ordered In₁.₅Al₀.₅F₃ (Fmmm)
functional: r²SCAN+SOC
remark: The undoped crystal's own electrons and holes change the coefficient by 10 μV/K or more up to 10¹⁸ per cm³ at 900 K, and the second set's often at heavier doping and lower temperature too. Those values hang on the gap, and on giving electrons and holes the same relaxation time. r2SCAN usually makes a gap too narrow. HSE06 gives these bands a gap of 1.75 eV
σ_a/τ (undoped, 600 K): 0.00015 ×10¹⁸ per Ω m s
σ_a/τ (undoped, 900 K): 0.017 ×10¹⁸ per Ω m s
b-axis electrical conductivity per relaxation time σ/τ of the undoped material at 600 K: 2.5e-05 ×10¹⁸ per Ω m s
b-axis electrical conductivity per relaxation time σ/τ of the undoped material at 900 K: 0.0027 ×10¹⁸ per Ω m s
undoped electrical conductivity over relaxation time along the c axis at 600 K: 1.1e-05 ×10¹⁸ per Ω m s
undoped electrical conductivity over relaxation time along the c axis at 900 K: 0.0013 ×10¹⁸ per Ω m s